Within DFT-PBEsol, CrCu2ScN in P4/mmm (remark: doubtful: a reported test of magnetic order or of stability may not show what is said of it; another spin order may be lower) is found to have a magnetic moment of 1.01 μB/formula unit.
Within DFT-PBE, CeCoSi2 in Cmcm is found to have a magnetic moment of 0.00 μB per formula unit.
Within r²SCAN+rVV10, KCu4Br5 in I-4 is found to have a magnetic moment of 0.00 μB per formula unit.
Within r²SCAN+rVV10, NF3 in P63 is found to have a total magnetic moment of 0.00 μB per formula unit.
Cs3Ta8Te4Se6S6 in P-6m2 was studied in DFT-r2SCAN (remark: the magnetic order is undecided), where its magnetic moment equals 0.00 μB/formula unit.
TaRe2C2 in R-3m was studied in DFT-r2SCAN, where its magnetic moment equals 0.00 μB/formula unit.
Pb2MnO4 in P-421c was studied in r²SCAN+U, where its magnetic moment equals 0.00 μB/formula unit.
CaAlGe in P-6m2 was studied in DFT-r2SCAN, where its net moment equals 0.00 μB/formula unit.
LaYAl2O6 in Imm2 was studied in DFT-r2SCAN, where its net magnetic moment equals 0.00 μB per formula unit.
Within DFT-r2SCAN, SrRh3Sb2 in P6/mmm is found to have a magnetic moment of 0.00 μB/formula unit.
Within DFT-r2SCAN, Li2ZnCl4 in I-42m is found to have a total magnetic moment of 0.00 μB per formula unit.
GaCl3 in R-3c was studied in rev-vdW-DF2, where its total spin moment per formula unit equals 0.00 μB.